Computed values

| Formula | Symmetry | Case | measured | Method | Remark | Result |
|---|---|---|---|---|---|---|
| SmMn2Si2 | I4/mmm | - | - | DFT (r2SCAN) | - | K0 94 GPa |
| cubic InP(110)/cubic AlAs(110) heterojunction | - | - | - | r2SCAN+rVV10 | this method missed its lab check | conduction-band offset (InP minus AlAs) -0.42 eV |
| LaGdCu2O4 | P-3m1 | - | - | DFT (r2SCAN) | - | calculated lowest direct bandgap 2.84 eV |
| Hf2Co2Ga | Immm | - | - | DFT (r2SCAN) | - | Im ε_inter at ħω = 3 eV 15; Im ε_inter at ħω = 5 eV 9.4 |
| anti-CdI2-type Ti2O | - | ε_[0001] = +1%, uniaxial | unstrained Ti2O (anti-CdI2 type, P-3m1): a = 2.96 Å (298 K); unstrained Ti2O (hexagonal, P-3m1): density = 5 g/cm³ (X-ray density) | DFT (r2SCAN) | - | unit-cell parameter a 2.950 Å; length of lattice vector c 4.868 Å; calculated density 5.058 g/cm³; average nearest-neighbor distance ⟨dNN⟩ 2.151 Å; shortest center-to-vertex distance in the O coordination polyhedron 2.151 Å; largest O–ligand distance in the first coordination shell 2.151 Å |
| GaN(10-10)–ScZn12 interface | - | - | - | r2SCAN with HSE06 band edges | this method failed its lab check | Schottky barrier to the conduction band 1.11 eV; Schottky barrier to the valence band 2.04 eV |
| amorphous Ta85W15 oxide | - | - | - | DFT (r2SCAN) | a learned potential made the glass | dielectric constant κ (static) 17.971 |
| ordered Sr0.25Ca0.75S | Cmmm | - | - | DFT (r2SCAN) | - | electron effective mass along the b axis 0.43 mₑ; electron effective mass along a 0.46 mₑ; conduction-band effective mass along c 0.46 mₑ |